{"formula": "Ag2Hf(PO4)2", "sg": "P-3", "xc": "r²SCAN", "unit cell volume (13 atoms) [Å³]": 184.1}